We ran PBE+D3(BJ) on Mo1 S1 Se1 (#186) and found that its unit cell volume is 110.3 Å³ and its number of atoms in the cell is 6.
We ran r2SCAN+D4 on B2 KBr and found that its unit cell volume is 61.84 Å³, its number of atoms in the cell is 2 and its volume per atom is 30.92 Å³.
When the Zn-Nb-Au compound Zn$_{3}$NbAu$_{4}$ (#123) is calculated with DFT-PBEsol, the unit cell volume (Z = 1) is 126.0 Å³.
When NiSn (Pmmn) is calculated with AM05, the unit cell volume is 64.63 Å³ and the number of formula units Z is 2.
When the Sc-Co-Ag compound Sc$_{3}$CoAg$_{2}$ (#65) is calculated with DFT-r2SCAN, the unit cell volume is 437.4 Å³ and the number of formula units Z is 4.
We ran SevenNet-l3i5 (machine-learned potential) on Bi2 Ga7 P2 Sb3 (#160) and found that its unit cell volume (hexagonal axes, 42 atoms) is 1152 Å³.
We ran HISS on delta-AuSn and found that its unit cell volume (Z = 2) is 90.89 Å³.
We ran MS-PBEl on the Ba-Au-Sn compound BaAu$_{2}$Sn$_{2}$ (#139) and found that its volume of the unit cell is 262.0 Å³, its number of formula units Z is 2 and its volume per atom is 26.20 Å³.
When Cd1 Mg1 Pb1 S5 Sn2 (#107) is calculated with PET-OMAD-S (machine-learned potential), the volume of the conventional unit cell is 444.7 Å³ and the number of atoms in the cell is 20.
We ran MACE-MPA-0 (machine-learned potential) on Cd2PdCuP2 (P-6m2) and found that its unit-cell volume is 108.6 Å³ and its number of formula units Z is 1.
When the Li-Pt-Cu compound Li$_{6}$Pt$_{2}$Cu (#166) is calculated with DFT-r2SCAN, the volume of the unit cell (hexagonal axes) is 358.8 Å³, the number of atoms in the cell is 27 and the volume per atom is 13.29 Å³.
We ran r2SCAN+rVV10 on As1 Cs2 K4 P1 (#123) and found that its unit cell volume is 267.0 Å³, its number of formula units Z is 1 and its volume per atom is 33.37 Å³.
When Sc2C (P-3m1) is calculated with DFT-r2SCAN, the unit-cell volume (3 atoms) is 54.15 Å³ and the volume per atom is 18.05 Å³.
We ran DFT-r2SCAN on titanium tin oxide (Ti$_{3}$SnO$_{8}$) (#3) and found that its unit cell volume is 127.8 Å³ and its number of atoms in the cell is 12.
We ran DFT-r2SCAN on manganese nickel rhodium phosphide (Mn$_{3}$Ni$_{2}$RhP$_{3}$) (#38) and found that its cell volume is 223.9 Å³ and its number of atoms in the cell is 18.
When Co2 Mn2 Ni6 Pd1 Pt5 (#42) is calculated with PET-OMat-S (machine-learned potential), the volume of the unit cell (64 atoms) is 836.9 Å³ and the volume per atom is 13.08 Å³.
When Cd3 S2 Se1 (#36) is calculated with r2SCAN+rVV10, the cell volume (24 atoms) is 626.6 Å³.
When MnP-type WP (Pnma) is calculated with DFT-PBEsol, the cell volume V (Z = 4) is 114.1 Å³.
We ran MACE-MPA-0 (machine-learned potential) on rocksalt ScSb (#225) and found that its cell volume V (Z = 4) is 204.5 Å³.
We ran r2SCAN+rVV10 on ordered Cd$_{0.75}$Zn$_{0.25}$Te (#156) and found that its unit cell volume (8 atoms) is 263.8 Å³.
We ran DFT-r2SCAN on terbium yttrium gold arsenide (TbY$_{3}$Au$_{2}$As$_{4}$) (#194) and found that its cell volume (Z = 2) is 460.2 Å³.
We ran r2SCAN+rVV10 on CsI2Br (Pnma) and found that its cell volume (16 atoms) is 680.6 Å³.
When nickel gallium nitride (Ni$_{3}$GaN) (#221) is calculated with MACE-MPA-0 (machine-learned potential), the volume of the conventional unit cell (5 atoms) is 54.53 Å³.
When yttrium molybdenum oxide (YMoO$_{3}$) (#62) is calculated with DFT-HSE06, the cell volume (20 atoms) is 241.6 Å³ and the volume per atom is 12.08 Å³.